Computed values

tetragonal MgF2, -1% (001) biaxial strain by optB88-vdW → total energy per atom referenced to zero strain 1.424 meV/atom, average in-plane normal stress (+ tensile, − compressive) -2.049 GPa
Sc4P3Te (P63/mmc) by r2SCAN → plasma frequency 2.68 eV, rms electron group velocity at EF 5.34 ×10⁵ m/s, ρ0 × λ 36.6 ×10⁻¹⁶ Ω m², minimum plasma frequency 0.40 eV, ħω_p (max) 3.28 eV, product of bulk resistivity and mean free path (ρ0λ) along the optimal axis 24.6 ×10⁻¹⁶ Ω m²
CaSrSe2 (P4/nmm, no. 129), Li atom occupying a Sr lattice site (LiSr), Δμ at the growth limit of lowest defect ΔHf by r2SCAN+rVV10 with HSE06 band edges (remark: further charges may be stable) → defect formation energy at mid-gap 0.12 eV
Ga2In6TeSe7 (Cm, no. 8), 2D slab, 1 ML by r2SCAN+D3(BJ) (remark: doubtful) → surface electron affinity χ 4.05 eV
MgTe/Hg0.5Mg0.5S0.25Te0.75 heterojunction, (001) orientation, at the in-plane lattice constant of CdTe by HSE06 + spin-orbit coupling → band offset CBM(Hg0.5Mg0.5S0.25Te0.75) − CBM(MgTe) -1.420 eV, band offset VBM(MgTe) − VBM(Hg0.5Mg0.5S0.25Te0.75) -0.487 eV, computed Eg(MgTe) 2.935 eV, computed Eg(Hg0.5Mg0.5S0.25Te0.75) 1.028 eV
Cu4IrZr5 (P4/mmm, no. 123) by r2SCAN → C11 168 GPa, C12 132 GPa, C13 115 GPa, C33 177 GPa, C44 48.8 GPa, C66 55.0 GPa
InCuMg2Se4 (Cm, no. 8) by HSE06 → me* 0.15 m_e
NpPb2KCl8 (P2/m, no. 10) by HSE06 → computed smallest valence-to-conduction band separation at the same k-point 3.06 eV
SnGa3IrScY2Ge (Pm, no. 6) by LDA → electronic DOS in a window of about ±0.4 eV centered on the Fermi energy 0.348 states/eV per atom
Ga4ZnAu3La2 (P-4m2, no. 115) by r2SCAN → Zn quadrupolar coupling constant CQ (absolute value) 10.7 MHz, highest ν_NQR(Zn) 3.21 MHz
Ca2Pd3Bi4 (I4/mmm) by r2SCAN+rVV10 → occupation n_4d per Pd atom 9.4, palladium 4d band centre (filled states only, Fermi level at zero) -3.18 eV, occupation n_6s per Bi atom 1.8, bismuth 6s band centre (filled states only, Fermi level at zero) -11.20 eV, occupation n_6p per Bi atom 3.6, bismuth 6p band centre (filled states only, Fermi level at zero) -3.01 eV
V2Ba2Te2O11 (P21/m, no. 11), (1 0 0) surface plane, outermost layer 2 O, subsurface 2 Ba by r2SCAN → ESS − EV (filled surface states) 0.10 eV, mean tensile surface stress (τ11 + τ22)/2 -0.3 N/m